Simulation summary

When monoclinic Th$_3$C$_4$N$_2$ (C2/m) is calculated with r2SCAN meta-GGA, the cell volume V is 291.1 Å³ and the number of atoms in the cell is 18.
We ran r2SCAN meta-GGA on CsHBr4 (Cm) and found that its cell volume V is 404.4 Å³ and its number of atoms in the cell is 12.